DFT results

| Crystal | Space group | Theory | Remark | Result |
|---|---|---|---|---|
| Au3Ni4In2 | C2/m | PBEsol | - | theoretical density 13.37 g/cm^3; average nearest-neighbour interatomic distance 2.624 Å; unit-cell edge length a 7.977 Å; lattice constant b 4.087 Å; c 8.131 Å; β angle of the conventional unit cell 98.62 ° |
| Zr4N5Te | P-3m1 | PBEsol | - | theoretical density 6.50 g/cm^3; energy above the lowest-energy combination of other phases 109 meV per atom; Fermi-level density of states 0.20 per eV per atom |
| TiSeF₈ | P-42₁c | r2SCAN+rVV10 | - | theoretical density 3.16 g/cm^3; energy above the lowest-energy combination of other phases -3 meV per atom; cohesive energy (E_coh) 4.22 eV atom⁻¹ |
| RaTl₂GePo₄ | P-42₁c | r²SCAN | - | theoretical density 8.27 g/cm^3; energy above the lowest-energy combination of other phases 15 meV per atom; cohesive energy (E_coh) 2.82 eV atom⁻¹ |
| BaPt2Be2 | I4/mmm | r²SCAN | - | theoretical density 9.30 g/cm^3; energy above the lowest-energy combination of other phases 76 meV per atom; cohesive energy (E_coh) 4.87 eV atom⁻¹; Fermi-level density of states 0.26 per eV per atom |
| amorphous Si89Ca11 oxide | - | r2SCAN+rVV10 | a learned potential made the glass | density (d) 2.382 g/cm^3; Young's modulus 65.217 GPa; mean coordination of the cations 4.148; mean bond length 1.732 Å; ΔE_f -3.003 eV atom⁻¹ |
| HfCuGe | P6₃/mmc | r²SCAN | - | theoretical density 10.97 g/cm^3; average nearest-neighbour interatomic distance 2.530 Å; unit-cell edge length a 4.082 Å; c 6.597 Å; mean bond length between the Ge site and its 10 nearest neighbours 2.763 Å |
| Ca₂In₂Te₃ | R-3m | r²SCAN | - | theoretical density 5.05 g/cm^3; cohesive energy (E_coh) 3.45 eV atom⁻¹ |